Al3GaN4 [No. 115] was studied in MACE-MPA-0 (machine-learned potential), where its unit cell volume equals 87.34 Å³, its number of formula units Z equals 1 and its volume per atom equals 10.92 Å³.